DFT results

crystal & symmetry & functional & result \\
\hline
Sc$_2$Sn$_3$ & Immm, #71 & r²SCAN & unit cell volume (10 atoms) 245.2 Å³; volume per atom 24.52 Å³ \\
Hg6SeSTe4 & C2 & PBEsol & conventional cell volume 678.3 Å³; number of formula units Z 2 \\